Calculated properties

## HfTi3N4 in I4/mmm
PBEsol results
mean density of states in a window of roughly ±0.4 eV centred on EF: 0.420 states/eV per atom

## amorphous La₄₀O₆₀, substitutional Mg on the La site, mean over sites
r²SCAN results
remark: the same calculation in HSE06 failed its lab check; a learned potential made the glass
(0/-) defect level above the top of the valence band: 0.21 eV

## ordered SrPt₂In₀.₅Al₁.₅ in #115
r²SCAN results
unscreened Drude plasma energy: 5.00 eV
minimum principal-axis bare plasma energy ħω_p,min: 3.51 eV
lowest plasmon excitation energy: 12.08 eV
Q_LSP (−ε′/ε″) at 633 nm: 0.90
total solar absorptance of an opaque surface: 31 %
T_vis of a 10 nm film: 34 %

## Zr3Ru2Ga4 in C2/m
r²SCAN results
reflectance (λ = 450 nm): 50 %
reflectance (λ = 550 nm): 52 %
reflectance (λ = 633 nm): 54 %
reflectance (λ = 650 nm): 54 %

## ScCrRu2C in P4/mmm
r²SCAN results
imaginary dielectric function ε2 (interband only) at 0.5 eV: 18
imaginary dielectric function ε2 (interband only) at 0.75 eV: 15
imaginary dielectric function ε2 (interband only) at 1 eV: 20
imaginary dielectric function ε2 (interband only) at 1.25 eV: 20
imaginary dielectric function ε2 (interband only) at 1.5 eV: 38
imaginary dielectric function ε2 (interband only) at 2 eV: 25

## Ni10Ga6B in P-31m
r²SCAN results
average Bader charge of Ni: -0.15 e
average Bader charge of Ga: 0.28 e
average Bader charge of B: -0.21 e

## Gd₂IrTe in #11
r²SCAN+rVV10 results
calculated density: 10.15 g/cm³
cohesive energy of the solid: 5.87 eV atom⁻¹
DOS at the Fermi level: 0.25 per eV per atom

## Cs₃LaY₂Se₆ in #12
r²SCAN+rVV10 results
ΔEf: -2.06 eV atom⁻¹

## V₆MnNi in #200
r²SCAN results
reflectance dip wavelength: 400 nm
dip reflectance: 56 %

## Y2ScRu9 in R-3m, on the lattice of Y2ScFe9
PBEsol+DMFT results
largest local d moment surviving at long times in the paramagnet: 0.278 μ_B
maximum short-time (τ = 0) d-shell moment: 1.567 μ_B
m*/m_band: 1.246

## Co₂AlGe in #123
GAM results
lowest optical phonon frequency at Γ (imaginary shown as negative): 162.7 cm^-1

## Si5O(PO4)6 in R-3, Cl on O's site, site 18f at 0.06 0.21 0.96, in the growth that favours it most
r²SCAN with HSE06 band edges results
remark: further charges may be stable
defect formation energy ΔHD,q (q = +1, EF = EV): -1.54 eV
defect formation energy ΔHD,q (q = 0, EF = EV): 3.67 eV
defect formation energy ΔHD,q (q = -1, EF = EV): 7.17 eV